DFT results

## Mo₂Ag₂CuAl₃ (space group P4mm, no. 99)
r²SCAN results
unit cell volume (Z = 1): 121.2 Å³
volume per atom: 15.15 Å³

## LaMg₂Ag₂In₂ (space group R3̄m, no. 166)
r²SCAN results
unit cell volume (hexagonal axes, Z = 3): 493.9 Å³

## Mg4Cl5F3 (space group P-43m)
r²SCAN results
unit cell volume: 202.8 Å³
number of formula units Z: 1

## Ru3In2B2 (space group Cmmm)
optB88-vdW results
unit cell volume (14 atoms): 190.3 Å³

## Ni₃AgIn₄ (space group Im3̄m, no. 229)
PET-OMAD-S (machine-learned potential) results
unit cell volume: 256.2 Å³
number of formula units Z: 2
volume per atom: 16.01 Å³

## MoCo (space group P4/mmm, no. 123)
MACE-MPA-0 (machine-learned potential) results
unit cell volume (2 atoms): 25.98 Å³
volume per atom: 12.99 Å³

## TaAs (space group I4₁md, no. 109)
GGA-PBE results
unit cell volume (8 atoms): 141.2 Å³

## HfSiC₂ (space group P6₃mc, no. 186)
GGA-PBEsol results
unit cell volume: 103.8 Å³
number of atoms in the cell: 8

## monoclinic ZnAs₂
r²SCAN results
unit cell volume: 558.0 Å³
number of formula units Z: 8

## Pt₃InO₆ (space group Cmmm, no. 65)
r²SCAN results
unit cell volume: 237.8 Å³
number of formula units Z: 2

## PdAu₃ (space group P6̄m2, no. 187)
CHGNet 0.3.0 (machine-learned potential) results
unit cell volume (4 atoms): 69.73 Å³

## Rb₂Sb₂STe₃ (space group P1, no. 1)
PET-OMAD-S (machine-learned potential) results
unit cell volume: 307.0 Å³
number of atoms in the cell: 8

## SrAl₂S₄ (space group Cccm, no. 66)
HSEsol results
unit cell volume (Z = 4): 639.2 Å³

## Mg₄Zn₄TeS₇ (space group F4̄3m, no. 216)
r²SCAN results
unit cell volume (64 atoms): 1423 Å³

## InGa₂PAs₂ (space group Imm2, no. 44)
PET-OMat-S (machine-learned potential) results
unit cell volume (Z = 2): 295.2 Å³

## InTe₂ (space group Cmcm, no. 63)
rVV10 results
unit cell volume (12 atoms): 384.8 Å³